Calculations on BeZn$_{3}$S$_{4}$ (P$\bar{4}$3m) with LDA yield a hole effective mass (harmonic mean over directions) of 0.448 mₑ, a Hill-averaged shear modulus G$_{H}$ of 42.91 GPa, a VRH-averaged elastic modulus E of 111.1 GPa, an elastic constant C$_{11}$ of 126.5 GPa and an elastic constant C$_{12}$ of 71.69 GPa.
Calculations on TeAsI (C2/m) with SCAN yield a hole effective mass (harmonic mean over directions) of 0.981 mₑ.